{"compound": "monoclinic As1 F1 S1", "space_group": "P2_1/m, #11", "system": "F(S) center", "method": "r²SCAN+rVV10 with HSE06 band edges", "unpaired electrons (charge +1)": 0.00, "unpaired electrons (charge 0)": 1, "unpaired electrons (charge -1)": 0.00}
{"compound": "scheelite-type lutetium orthovanadate", "space_group": "I4_1/a, #88", "system": "biaxial ε∥ = +1.2%, (110) plane", "method": "SevenNet-0 (machine-learned potential)", "energy relative to the unstrained cell [meV/atom]": 2.063, "mean in-plane stress, positive in tension [GPa]": 2.379}
{"compound": "orthorhombic Ca1 O6 Pd3 Sr2", "space_group": "Fmmm, #69", "method": "r²SCAN", "density [g/cm³]": 5.95, "energy above competing phases [meV/atom]": 85, "cohesive energy [eV/atom]": 4.74}
{"compound": "monoclinic Ag1 In4 Mg3", "space_group": "C2/m, #12", "method": "r²SCAN", "interband ε2 (3 eV)": 5.4, "interband ε2 (5 eV)": 1.3}
{"compound": "NaBa4Sc2B8O18Cl3", "space_group": "P42nm", "method": "r²SCAN", "electronic permittivity": 2.87, "lowest optical vibration at Γ [cm⁻¹]": 15, "highest vibration at Γ, with the longitudinal shift [cm⁻¹]": 1432, "mean frequency of the polar vibrations [cm⁻¹]": 99}
{"compound": "tetragonal Cl4 Sr1 Zn1", "space_group": "I4_1/a, #88", "method": "DFT-LDA", "remark": "doubtful: it includes the strain energy of another functional's geometry", "formation energy [eV per atom]": -2.01}
{"compound": "SrBiAlS4", "space_group": "P21/m", "method": "r²SCAN+rVV10", "energy above hull [meV/atom]": 71, "cohesive energy [eV/atom]": 4.24, "density [g/cm³]": 4.42, "formation energy with spin-orbit coupling [eV/atom]": -1.258}
{"compound": "hexagonal Ca1 Pd4 Sn2 Y1", "space_group": "P-6m2, #187", "method": "r²SCAN", "electrons per atom (filled shells, Sn 5p)": 3.0, "band centre from the Fermi level (filled shells, Sn 5p) [eV]": -2.93}
{"compound": "hexagonal Pd6 V1 W1", "space_group": "P-6m2, #187", "method": "r²SCAN", "sizes of spin moments (with spin-orbit coupling, V) [μB]": 1.81, "sizes of spin moments (with spin-orbit coupling, W) [μB]": 0.28, "net spin moment (with spin-orbit coupling) [μB per formula unit]": 1.42}
{"compound": "CsRbFeCl4", "space_group": "P-1", "method": "HSE", "calculated band gap [eV]": 3.65}
{"compound": "orthorhombic Ge3 Rh2 Sc3", "space_group": "Cmcm, #63", "method": "r²SCAN", "reflectance (450 nm) [%]": 46, "reflectance (550 nm) [%]": 45, "reflectance (633 nm) [%]": 50, "reflectance (650 nm) [%]": 50}
{"compound": "orthorhombic Ag2 Cd1 S2 Se2 Sn1", "space_group": "Fmm2, #42", "system": "F(Se) center", "method": "r²SCAN+rVV10 with HSE06 band edges", "remark": "further charges may be stable", "transition level above valence band (+1/-1) [eV]": 0.80, "transition level below conduction band (+1/-1) [eV]": 0.11}
{"compound": "rhombohedral Co1 Ni3 Sc2", "space_group": "R-3m, #166", "method": "r²SCAN + spin-orbit coupling", "orbital moments (spins along c, Co) [μB]": 0.082, "orbital moments (spins along c, Ni) [μB]": 0.014, "orbital moments (spins along a, Sc) [μB]": -0.004, "orbital moments (spins along a, Co) [μB]": 0.075, "orbital moments (spins along a, Ni) [μB]": 0.017}
{"compound": "BaTiTeO6", "space_group": "P312", "system": "electrons", "method": "HSE06 + spin-orbit coupling", "highest power factor over relaxation time (300 K) [×10¹⁰ W/(m K² s)]": 5.1, "highest power factor over relaxation time (600 K) [×10¹⁰ W/(m K² s)]": 14, "highest power factor over relaxation time (900 K) [×10¹⁰ W/(m K² s)]": 21}
{"compound": "Zr4Sb2O", "space_group": "I4/mmm", "method": "r²SCAN", "formation energy [eV per atom]": -1.20}
{"compound": "orthorhombic Li2 O6 Ru1 Te1", "space_group": "Pnn2, #34", "method": "r²SCAN", "energy above hull [meV/atom]": 19, "cohesive energy [eV/atom]": 4.39, "density [g/cm³]": 5.38, "formation energy with spin-orbit coupling [eV/atom]": -1.508}